DFT results

| formula | functional | constant-volume heat capacity at 50 K [J/(mol K)] | constant-volume heat capacity at 100 K [J/(mol K)] | constant-volume heat capacity at 200 K [J/(mol K)] | constant-volume heat capacity at 298 K [J/(mol K)] | constant-volume heat capacity at 600 K [J/(mol K)] | constant-volume heat capacity at 1000 K [J/(mol K)] | experimental value |
|---|---|---|---|---|---|---|---|---|
| cubic Lu2O3 | DFT-r2SCAN | 19.0 | 45.0 | 82.0 | 100.5 | 117.5 | 122.0 | heat capacity 101.8 J/(mol K) (298.15 K) |